Calculated properties

When Ni3Au3Pd2 [C222] is calculated with optPBE-vdW, the enthalpy of formation is 0.06 eV/atom.

When intermetallic LiZrPt₂ [P4/mmm] is calculated with DFT (PBEsol), the enthalpy of formation is -0.87 eV/atom.

We ran PET-OMAD-S (machine-learned potential) on Hg₄Cd₃STe₆ [R3m] and found that its enthalpy of formation is -0.24 eV/atom.

When intermetallic CaPdZn₃ [Cmcm] is calculated with r2SCAN meta-GGA, the enthalpy of formation is -0.41 eV/atom.

We ran PET-OMat-S+D3(BJ) (machine-learned potential) on magnesium aluminum sulfide (MgAl₂S₄) [R-3m] and found that its enthalpy of formation is -1.27 eV/atom.

We ran r2SCAN meta-GGA on NaY3Sc4Si3Te [P4/nmm] and found that its enthalpy of formation is -0.77 eV/atom.

When yttrium scandium indium nitride (YSc₂In₃N₆) [P-3m1] is calculated with rMS-RPBEl, the enthalpy of formation is -0.64 eV/atom.

We ran r2SCAN meta-GGA on Ba₃Nb₂O₁₈P₄ [P-1] and found that its enthalpy of formation is -2.92 eV/atom.

When strontium zinc rhodium oxide (Sr₂ZnRhO₆) [R-3] is calculated with r2SCAN meta-GGA, the enthalpy of formation is -1.90 eV/atom.

We ran r2SCAN meta-GGA on ordered In₀.₅Ga₀.₅P₀.₂₅Sb₀.₂₅As₀.₅ [Pm] and found that its enthalpy of formation is -0.33 eV/atom.

We ran r2SCAN+U on magnesium vanadium oxide (Mg₅VO₆) [C2/m] and found that its enthalpy of formation is -2.88 eV/atom.

We ran rVV10 on tolbachite (CuCl₂) [C2/m] and found that its enthalpy of formation is -0.70 eV/atom. Experimentally, CuCl2 (C2/m) has a formation enthalpy of -53.4 kcal/mol, or -0.772 eV/atom (291 K).

We ran r2SCAN meta-GGA on lanthanum gallium carbide (La₄Ga₂C) [I4/mmm] and found that its enthalpy of formation is -0.42 eV/atom.

We ran HSE06 hybrid DFT on intermetallic LuV₂ [P6/mmm] and found that its enthalpy of formation is 0.43 eV/atom.

When ScNiCuAl [P-3m1] is calculated with r2SCAN+rVV10, the enthalpy of formation is -0.51 eV/atom.

When intermetallic YScAu₂Pb₂ [P3m1] is calculated with MS-PBEl, the enthalpy of formation is -0.68 eV/atom.